First-principles data

Formula & Space group & Case & Method & Result \\
\hline
NiU$_{6}$ & I4/mcm, #140 & - & r²SCAN & reflectance at 450 nm 65 %; reflectance at 550 nm 67 %; reflectance at 633 nm 70 %; reflectance at 650 nm 70 % \\
Ga$_{2}$Ir$_{3}$Mg$_{3}$B & P$\bar{6}$2m, #189 & - & r²SCAN & (ρλ)_max (worst transport axis) 40.6 ×10⁻¹⁶ Ω m² \\
Ga$_{2}$Mg$_{2}$CaN$_{4}$ & Cm, #8 & - & r²SCAN & single-crystal elastic constant C46 2.4 GPa \\
AgPdMg$_{3}$ & Cmcm, #63 & - & r²SCAN & Fermi-level DOS projected onto Pd 4d orbitals (per eV per Pd atom) 0.14; Fermi-level DOS projected onto Ag 4d orbitals (per eV per Ag atom) 0.030 \\
ZrSeS & P2$_{1}$/m, #11 & - & r2SCAN+rVV10 & distance to the convex hull 2 meV per atom; E$_{coh}$ 5.60 eV/atom; calculated density 4.59 g/cm^3 \\
Ba$_{7}$MnB$_{6}$O$_{18}$ & R$\bar{3}$, #148 & - & r2SCAN+U and HSE06 & static dielectric constant 12.2 \\
LaMg3Bi3 & R-3 & Ni on Mg's site, in the growth that favours it most & r2SCAN+rVV10 with HSE06 band edges & formation energy in the +3 charge state with the Fermi level at the valence band maximum 2.58 eV; formation energy in the +1 charge state with the Fermi level at the valence band maximum 1.83 eV; formation energy in the 0 charge state with the Fermi level at the valence band maximum 1.72 eV; formation energy in the -1 charge state with the Fermi level at the valence band maximum 2.07 eV; formation energy in the -2 charge state with the Fermi level at the valence band maximum 3.00 eV \\
Ni$_{3}$GeS & Pmc2$_{1}$, #26 & - & r²SCAN & average net Bader charge per Ni atom 0.15 e; average net Bader charge per Ge atom 0.15 e; average net Bader charge per S atom -0.61 e \\
Al$_{2}$InScN$_{4}$ & P$\bar{4}$m2, #115 & (100)-plane biaxial strain: +1.2% & DSH & calculated energy gap 3.24 eV \\
Zn$_{2}$Hg$_{2}$Se$_{3}$Te & Cm, #8 & (001)-plane biaxial strain: -1.2% & PBEsol & E$_{strain}$ 1.674 meV per atom; mean in-plane stress σ$_{∥}$ (positive = tensile) -0.839 GPa \\
Zn$_{3}$MgSTe$_{3}$ & Amm2, #38 & - & optPBE-vdW & calculated minimum vertical band gap 0.431 eV \\
1T-ZrSe$_{2}$ & - & tantalum incorporated on the zirconium sublattice (Ta$_{\mathrm{Zr}}$) & r2SCAN+rVV10 with HSE06 band edges & number of singly occupied orbitals in the +1 charge state 0.00; number of singly occupied orbitals in the 0 charge state 1 \\
SnCdPb$_{2}$Te$_{4}$ & R3m, #160 & ε = +2% along [0001], all other strain components zero & PBEsol & min. optical phonon freq. at Γ (imag. as negative) 36.41 cm^-1 \\
BiGaTeO6 & P312 & Ga on Te's site & r2SCAN with HSE06 band edges & full width at half maximum of the emission band at 300 K for electron capture at charge -2 0.67 eV \\
VPb$_{3}$Br$_{8}$ & R$\bar{3}$m, #166 & - & r2SCAN+U+rVV10 & basal-plane hole effective mass 2.2 m_e; c-axis hole effective mass 6.1 m_e \\
tsumoite (BiTe) & - & - & r²SCAN & magnetic moment per atom 0.00 μB per atom \\